Simulation summary

According to r2SCAN+rVV10, YHoCl₆ (No. 22) has a cell volume (Z = 8) of 1945 Å³ and a volume per atom of 30.39 Å³.

According to PBEsol+D3(BJ), BiH₃ (No. 40) has a unit cell volume of 242.8 Å³ and a number of atoms in the cell of 16.

According to optB88-vdW, W2Mo (P4/mmm) has a cell volume of 95.68 Å³ and a number of formula units Z of 2.

At the PET-OMat-S (machine-learned potential) level, HfTa2WO10 (P4mm) shows a cell volume (Z = 1) of 207.2 Å³.

According to HSE06, LiLaSe2 (R-3m) has a unit cell volume (hexagonal axes) of 310.3 Å³ and a number of formula units Z of 3.

At the r2SCAN level, Mg2Pd5Sb (Pbam) shows a unit cell volume (Z = 2) of 255.0 Å³.

According to WC, Zn₂Cd₂MgSe₅ (No. 44) has a conventional cell volume (20 atoms) of 520.3 Å³ and a volume per atom of 26.02 Å³.

According to PBEsol, Na2PdS2 (Immm) has a cell volume V (10 atoms) of 195.0 Å³ and a volume per atom of 19.50 Å³.